Simulation summary

With DFT (r2SCAN), we obtain for C₁₀H₈N₆O₄Tl₂ (#14) a r2SCAN gap without the coupling of 2.16 eV.
Calculations on Fr2TlF3 (Cmcm) with DFT (r2SCAN) yield a r2SCAN gap without the coupling of 3.07 eV.
Experiment gives CsI (phase not stated) a band gap of 6.2 eV (Tl-activated, approximate). Calculations on rock-salt cesium iodide with DFT (r2SCAN) yield a r2SCAN gap without the coupling of 4.57 eV.
Calculations on InTaF₆ (#225) with DFT (r2SCAN) yield a r2SCAN gap without the coupling of 4.10 eV.
With DFT (r2SCAN), we obtain for Na2Re3S6 (C2/c) a r2SCAN gap without the coupling of 1.69 eV.
With DFT (r2SCAN), we obtain for C₁₃H₁₀ClN₃O₃ (#2) a r2SCAN gap without the coupling of 2.98 eV.
Calculations on C11H8N4 (P21/m) with DFT (r2SCAN) yield a r2SCAN gap without the coupling of 1.15 eV.
With DFT (r2SCAN), we obtain for InSb₂S₄F (#12) a r2SCAN gap without the coupling of 1.48 eV.
Experiment gives Si (Fd-3m) a band gap of 1.14 eV (diamond, 298 K). With DFT (r2SCAN), we obtain for diamond cubic silicon (#227) a r2SCAN gap without the coupling of 0.77 eV.
Calculations on Ag2HgSiS4 (I-42m) with DFT (r2SCAN) yield a r2SCAN gap without the coupling of 0.81 eV.